B2 CaCd | GGA-PBEsol | unit cell volume (2 atoms) 53.55 Å³
Mg2SiSe4 (Pnma) | r²SCAN | unit cell volume 653.8 Å³ | number of atoms in the cell 28
Br2 Cs1 F1 (#47) | r²SCAN+rVV10 | unit cell volume (Z = 3) 426.6 Å³
half-Heusler LaPtBi (#216) | r²SCAN | unit cell volume 334.7 Å³ | number of atoms in the cell 12
Ba4 O7 S1 W2 (#12) | r²SCAN+rVV10 | unit cell volume 466.0 Å³ | number of formula units Z 2 | volume per atom 16.64 Å³
LiInO2 (P63/mmc) | LDA | unit cell volume 104.8 Å³ | number of atoms in the cell 8
Pb1 Sn1 (#166) | r²SCAN | unit cell volume (hexagonal axes, Z = 3) 176.2 Å³ | volume per atom 29.37 Å³
Ca4CdAg3 (Im-3m) | GGA-PBEsol | unit cell volume 396.7 Å³ | number of atoms in the cell 16 | volume per atom 24.79 Å³
Hg2Cd3S3Se2 (Imm2) | r²SCAN | unit cell volume (20 atoms) 541.6 Å³
Al3 In1 O6 (#8) | r²SCAN | unit cell volume (20 atoms) 210.9 Å³ | volume per atom 10.55 Å³
Hf1 N3 Ta1 (#62) | r²SCANh | unit cell volume (20 atoms) 208.6 Å³
O6 Tc1 Te2 (#108) | r²SCAN | unit cell volume (36 atoms) 537.5 Å³
alpha-La | SCAN | unit cell volume 148.6 Å³ | number of atoms in the cell 4 | volume per atom 37.14 Å³
Al1 N3 Sc1 Y1 (#47) | PET-OMat-S (machine-learned potential) | unit cell volume 141.3 Å³ | number of atoms in the cell 12
hexagonal close-packed Ir | r²SCAN | unit cell volume (2 atoms) 28.72 Å³ | volume per atom 14.36 Å³
Au8 Nb1 (#139) | GGA-PBEsol | unit cell volume 307.2 Å³ | number of formula units Z 2
CsCu2Cl2I (P21/m) | r²SCAN | unit cell volume 348.3 Å³ | number of atoms in the cell 12 | volume per atom 29.03 Å³
Al1 Cu1 In1 Li1 S2 Te2 (#1) | r²SCAN | unit cell volume (Z = 1) 198.2 Å³
In1 La1 N6 Sc4 (#12) | MACE-MPA-0 (machine-learned potential) | unit cell volume (24 atoms) 309.8 Å³
La1 Pd1 (#63) | GGA-PBE | unit cell volume 206.5 Å³ | number of atoms in the cell 8
Ni3 Sn4 (#12) | GGA-PBEsol | unit cell volume 244.4 Å³ | number of atoms in the cell 14 | volume per atom 17.46 Å³
tetragonal YC2 | OFR2 | unit cell volume (Z = 2) 81.56 Å³
tetragonal BaMoO4 | r²SCAN | unit cell volume (24 atoms) 402.2 Å³
Ga4NAs3 (Pmm2) | r²SCAN+D3(BJ) | unit cell volume 153.1 Å³ | number of atoms in the cell 8